Simulation summary

Compound	Space group	Case	Theory	Chroma in the L*a*b* color space	Flat-surface solar absorptance [%]	Luminous transmittance T_lum at a film thickness of 10 nm [%]	Spectral bandwidth of optical hyperbolicity [eV]
Rh7Lu	Fm-3m	wavelength: 633, thickness: 10	DFT-PBEsol	4	20	16	0.00